DFT results

Crystal, Space group, Theory, Remark, Net moment [μB/formula unit]
CoMnB₂, P2₁/m, DFT (r2SCAN), -, 0.00
SnBaAs₂O₆, R3̄m, DFT (PBEsol), -, 0.00
FeBa₃SbO₇, I4mm, r2SCAN+U, -, 0.00
ZrMnO₄, P2/c, r2SCAN+U, -, 0.00
InPO₄, Pnma, hybrid DFT (HSE06), -, 0.00
AlMn₃TlO₈, R3m, r2SCAN+rVV10, the magnetic order is undecided, 9.00
thorium brannerite (Ti₂ThO₆), -, r2SCAN+rVV10, -, 0.00
Li5Tl, F-43m, DFT (r2SCAN), -, 0.2
In₅Pd₂Zr₄, P2/m, DFT (r2SCAN), -, 0.00
Ge₃Te₂Cl₆, P3̄, DFT (PBEsol), -, 0.00
Fe₂SrSiO₅, P1̄, r2SCAN+U, -, 0.00
NbVO₄, I4̄m2, DFT (PBEsol), another spin order may be lower, 1.83
Ca2Fe3Ge2, Pmma, DFT (PBE), another spin order may be lower, 5.21
Co₃FeSi₄, R3, DFT (PBE), other calculations of this phase find no net moment, 0.68
VHf₃CN₃, Amm2, SCAN, another spin order may be lower, 1.65
PdK₂H₄, I4/mmm, r2SCANh, -, 0.00